{"formula": "TiPo", "sg": "P63/mmc", "xc": "hybrid DFT (HSE06)", "unit-cell volume [Å³]": 91.11, "number of formula units Z": 2}
{"formula": "ZnCuMo2O8", "sg": "P-1", "xc": "MACE-MPA-0 (machine-learned potential)", "unit-cell volume (12 atoms) [Å³]": 149.1}
{"formula": "NiGaP", "sg": "F-43m", "xc": "r2SCAN-L", "unit-cell volume [Å³]": 169.9, "number of formula units Z": 4}
{"formula": "Ba2CuTeO6", "sg": "I4/mmm", "xc": "r2SCAN+U", "unit-cell volume [Å³]": 272.4, "number of atoms in the cell": 20}
{"formula": "ordered CaS0.25Se0.5Te0.25", "sg": "P-4m2", "xc": "DFT (r2SCAN)", "unit-cell volume [Å³]": 266.1, "number of atoms in the cell": 8}
{"formula": "RuPdAl2", "sg": "Cmmm", "xc": "DFT-PBEsol", "unit-cell volume [Å³]": 108.9, "number of atoms in the cell": 8}
{"formula": "HfNbCN", "sg": "P4/mmm", "xc": "PET-OMAD-S (machine-learned potential)", "unit-cell volume [Å³]": 45.01, "number of formula units Z": 1}
{"formula": "ordered Ge0.5Si0.5O2", "sg": "P21/c", "xc": "SevenNet-0 (machine-learned potential)", "unit-cell volume [Å³]": 106.0, "number of atoms in the cell": 12, "volume per atom [Å³]": 8.837}
{"formula": "Cs4In3PuBr12", "sg": "Im-3m", "xc": "r2SCAN+U", "unit-cell volume [Å³]": 1570, "number of atoms in the cell": 40, "volume per atom [Å³]": 39.25}
{"formula": "rubidium tetrachlorocadmate", "sg": "I4/mmm", "xc": "DFT-PBE", "unit-cell volume (14 atoms) [Å³]": 470.0}
{"formula": "AgZn2GaS2Se2", "sg": "Cm", "xc": "DFT-PBEsol", "unit-cell volume [Å³]": 348.3, "number of atoms in the cell": 16, "volume per atom [Å³]": 21.77}
{"formula": "grattarolaite (Fe3O3(PO4))", "sg": "R3m", "xc": "hybrid DFT (HSE06)", "unit-cell volume (hexagonal axes) [Å³]": 382.1, "number of atoms in the cell": 33, "volume per atom [Å³]": 11.58}
{"formula": "divanadium pentoxide", "sg": "C2/m", "xc": "PBE+D3(BJ)", "unit-cell volume (Z = 2) [Å³]": 165.9}
{"formula": "Rb2ZnCo3F12", "sg": "P-1", "xc": "r2SCAN+U", "unit-cell volume (Z = 1) [Å³]": 271.3}
{"formula": "Ni2AuAl", "sg": "P4/mmm", "xc": "WC", "unit-cell volume [Å³]": 51.09, "number of formula units Z": 1}
{"formula": "In2AsP", "sg": "P-4m2", "xc": "DFT (r2SCAN)", "unit-cell volume [Å³]": 108.3, "number of formula units Z": 1}
{"formula": "CsCl-type YMg", "xc": "MACE-MPA-0 (machine-learned potential)", "unit-cell volume [Å³]": 55.18, "number of atoms in the cell": 2}
{"formula": "Zr6RuZn2", "sg": "P-62m", "xc": "DFT (r2SCAN)", "unit-cell volume (Z = 1) [Å³]": 181.9}
{"formula": "CuRu2PtZn", "sg": "C2/c", "xc": "DFT-PBEsol", "unit-cell volume [Å³]": 267.6, "number of atoms in the cell": 20}
{"formula": "Mg3ZrIr4", "sg": "Im-3m", "xc": "PET-OMat-S (machine-learned potential)", "unit-cell volume [Å³]": 253.3, "number of formula units Z": 2, "volume per atom [Å³]": 15.83}
{"formula": "CaMg3(CO3)4", "sg": "R32", "xc": "r2SCAN+rVV10", "unit-cell volume (hexagonal axes, 60 atoms) [Å³]": 601.8, "volume per atom [Å³]": 10.03}
{"formula": "Sc3RhGa2", "sg": "P4/mmm", "xc": "DFT (r2SCAN)", "unit-cell volume (6 atoms) [Å³]": 107.7}
{"formula": "LiAlPtSn", "sg": "F-43m", "xc": "MACE-MPA-0 (machine-learned potential)", "unit-cell volume [Å³]": 265.6, "number of atoms in the cell": 16}
{"formula": "Zn3S2Se", "sg": "Imm2", "xc": "SevenNet-0 (machine-learned potential)", "unit-cell volume (Z = 2) [Å³]": 255.7}